Simulation summary

vdW-DF predicts that HfZrS4 (P-4m2) has a cell volume (6 atoms) of 129.3 Å³ and a volume per atom of 21.55 Å³.
PET-OMat-S+D3(BJ) (machine-learned potential) predicts that LuBiO4 (P2/c) has a unit-cell volume (Z = 2) of 152.0 Å³.
EAM (force field) gives Co3Fe (Cmmm, no. 65) a unit cell volume of 89.75 Å³ and a number of atoms in the cell of 8.
N12 gives SnAu4Mg (F-43m, no. 216) a volume of the unit cell (24 atoms) of 471.4 Å³.
r²SCAN gives Zn2Mo2Ti5C6 (R-3m, no. 166) a unit cell volume (hexagonal axes, 45 atoms) of 505.4 Å³ and a volume per atom of 11.23 Å³.
r²SCAN gives Cu2LuBaGe2 (P-3m1, no. 164) a cell volume V of 129.1 Å³ and a number of atoms in the cell of 6.
r²SCAN predicts that DyKP4O12 (C2/c, no. 15) has a conventional cell volume of 936.0 Å³ and a number of formula units Z of 4.
r²SCAN gives GeSi3 (R3m, no. 160) a unit cell volume (hexagonal axes) of 248.7 Å³ and a number of formula units Z of 3.
r²SCAN gives ScNi4Sn (F-43m) a unit cell volume of 319.7 Å³ and a number of atoms in the cell of 24.
r²SCAN predicts that Bi4Ra8O17 (Cm, no. 8) has a unit cell volume of 1104 Å³ and a number of formula units Z of 2.
r²SCAN gives InCu3 (P6_3/mmc, no. 194) a unit-cell volume (Z = 2) of 111.2 Å³.
rSCAN predicts that Ge3SeTe2 (P3m1, no. 156) has a unit-cell volume (Z = 1) of 159.5 Å³ and a volume per atom of 26.59 Å³.
r²SCAN gives PdCu2GeO5 (Cmc2_1, no. 36) a volume of the conventional unit cell of 1521 Å³ and a number of formula units Z of 16.
r²SCAN gives Nb2RuO6 (I4/mmm, no. 139) a conventional cell volume of 179.3 Å³, a number of formula units Z of 2 and a volume per atom of 9.960 Å³.
PET-OMat-S (machine-learned potential) gives Yb4SiSe3 (P2/c, no. 13) a unit-cell volume (16 atoms) of 367.6 Å³.
r2SCAN-L gives Hf2S (P-3m1, no. 164) a unit cell volume (3 atoms) of 57.79 Å³ and a volume per atom of 19.26 Å³.